First-principles data

r2SCAN+SOC predicts that Sn₃Si₃Ge₂ (space group Cm) has an atomic volume of 26.0 Å3/atom.
LDA+SOC predicts that Mg₄Rh₃Ni (space group R3̄m) has a DOS near E_F (about ±0.2 eV) of 0.530 states/eV per atom.
r2SCAN+rVV10 with HSE06 band edges predicts that hexagonal SrCuAs (0001) covered by tetragonal SrS₂ (100), lattice match 3 has a band offset VBM(SrS₂) − VBM(SrCuAs) of -1.60 eV and a band offset CBM(SrS₂) − CBM(SrCuAs) of 0.247 eV.
PBEsol predicts that GaAl₂P₂Sb (space group Imm2) has a lowest zone-center optical phonon frequency (negative if imaginary) of 67.06 cm-1.